orthorhombic YAlN2 [Pmc2_1, #26] by HSE → unit cell volume 110.2 Å³, number of atoms in the cell 8